DFT results

| Crystal | Space group | Functional | Effective mass of electrons [m₀] |
|---|---|---|---|
| Co(OH)2 | C2/m | r²SCAN+U+rVV10 | 0.70 |